formula; space group; case; method; result
Ca2Zn4AlGe3; P-4m2, No. 115; -; DFT (r2SCAN); "color coordinate L* 76; color coordinate a* 1; b* coordinate in CIELAB colour space -6; chroma (C*ab) 6"
CuCrO2(1-102)/cubic GeTe(100) junction; -; -; r2SCAN+rVV10 with HSE06 band edges; "VBO (film − the substrate) -1.05 eV; CBO (film − the substrate) 1.93 eV"
ZrTiSn; -; (001) surface slab, about 8 Å thick (on the ordered crystal's own axes), with Ga for the outermost Sn; DFT (PBEsol); "average nearest-neighbour interatomic distance 2.802 Å; vertical distance between the top and bottom atoms 4.750 Å; dNN between a substituted site and the rest of the film 2.790 Å"
Na2YBiTe4; P2/m, No. 10; -1% biaxial strain in the (100) plane; DFT (r2SCAN); "a 7.789 Å; b 4.410 Å; unit cell dimension c 7.870 Å; volumetric mass density 5.531 g cm⁻³; average nearest-neighbour interatomic distance 3.139 Å; distance from sodium to the closest atom in its first coordination shell 3.219 Å"
Na3Y2InO6; C2/m, No. 12; -; DFT (r2SCAN); "me* (3° from c*) 0.51 m_0; me* perpendicular to that axis 0.41 m_0"
Sc3(SeO3)4F; P63, No. 173; -; DFT (r2SCAN); cell volume per atom 13.7 A^3/atom
In2P2Se3S5; Cm, No. 8; -; HSE06+D3; "calculated direct band gap 2.34 eV; calculated band gap including spin-orbit coupling 2.10 eV; volumetric mass density 4.16 g cm⁻³; energy above the convex hull of competing phases 28 meV per atom"
AuScSnTe3; Cmcm; -; r2SCAN+rVV10; "Re(ε) at 633 nm 20; imaginary relative permittivity (2nk) at 633 nm 23"